Computed values

Formula, Symmetry, System, Method, Result
triclinic MoO(SO4), No. 2, for T = 300 K, r²SCAN+U, 50% thermal conductivity accumulation frequency 52 1/cm
Cu3Ti-type Cu3Sn, -, for T = 300 K, r2SCAN meta-GGA, 50% thermal conductivity accumulation frequency 56 1/cm; 90% thermal conductivity accumulation frequency 150 1/cm